Simulation summary

Within r2SCAN+rVV10, the (11-2) facet of Cu2MoBr6 [C2/m] (remark: perhaps lowered by a distortion) is found to have a surface energy of 0.20 J/m2.

Zr2Ni2AlSb [I-42d] (at 600 K) was studied in DFT (r2SCAN), where its frequency below which heat is carried (50%) equals 75 cm-1 and its frequency below which heat is carried (90%) equals 158 cm-1.

Hf4RhAg [P4/mmm] was studied in DFT-PBEsol, where its lowest optical phonon at the zone centre (negative if imaginary) equals 58.00 cm⁻¹, its resistivity from phonons at 300 K (in the basal plane) equals 18.71 μΩ cm, its resistivity from phonons at 300 K (along c) equals 44.13 μΩ cm, its electron-phonon coupling constant λ equals 0.300 and its electrons' mean free path at 300 K equals 7.953 nm.

Y5Sn11 [Immm] was studied in DFT (r2SCAN), where its elastic constant (C44) equals 31.8 GPa, its elastic constant (C55) equals 36.0 GPa and its elastic constant (C66) equals 60.1 GPa.

Within DFT (r2SCAN), 4H-SiC (remark: signs depend on the cell's orientation) is found to have an electrons' part of the Pockels coefficient (r51) of 0.52 pm/V, an electrons' part of the Pockels coefficient (r13) of 0.54 pm/V and an electrons' part of the Pockels coefficient (r33) of -0.77 pm/V.

Within DFT (r2SCAN), CaGaTeO5 [C2/c] is found to have an electrons per atom (filled shells, Ga 4s) of 0.5, a band centre from the Fermi level (filled shells, Ga 4s) of -7.94 eV, an electrons per atom (filled shells, Ga 4p) of 0.8, a band centre from the Fermi level (filled shells, Ga 4p) of -5.81 eV, an electrons per atom (filled shells, Te 5s) of 1.2 and a band centre from the Fermi level (filled shells, Te 5s) of -9.93 eV.

Within r2SCAN with HSE06 band edges, the point defect Ce_{Li} in Li4UO5 [I4/m] (in the growth that favours it most) (remark: further charges may be stable) is found to have a formation energy with Fermi level at valence band top (charge +3) of -4.59 eV and a formation energy with Fermi level at valence band top (charge +2) of -2.59 eV.

Within rev-vdW-DF2, the point defect N_{C} (site 2 of 4) in Nb2W5C7 [P-6m2] (14.3% N) is found to have a density of states within about 0.4 eV of the Fermi level of 0.273 states/eV per atom.